Computed values

When TlInS2 (C2/c, no. 15) is calculated with HSE06, the conventional cell volume is 1883 Å³ and the number of atoms in the cell is 64. We ran GFN1-xTB (tight binding) on In4AlP4As (I-4m2) and found that its unit cell volume (20 atoms) is 511.3 Å³. When SnPt2MoSe8 (P2/m, no. 10) is calculated with rev-vdW-DF2, the unit cell volume (12 atoms) is 267.0 Å³. We ran r2SCAN+rVV10 on Sr6BiP2I3 (C2/m, no. 12) and found that its unit cell volume (Z = 2) is 869.0 Å³. We ran r2SCAN on MgZrS2 (P6_3/mmc, no. 194) and found that its conventional cell volume is 141.6 Å³ and its number of formula units Z is 2. When Cs2SrS2O8 (R-3m, no. 166) is calculated with MS0, the unit cell volume (hexagonal axes, Z = 3) is 661.2 Å³. When W2S3Se (R3m, no. 160) is calculated with r2SCAN+D3(BJ), the volume of the conventional unit cell (hexagonal axes, 36 atoms) is 668.9 Å³. When GeSi2N4 (Pm, no. 6) is calculated with PET-OMAD-S (machine-learned potential), the cell volume V (Z = 2) is 155.1 Å³ and the volume per atom is 11.08 Å³.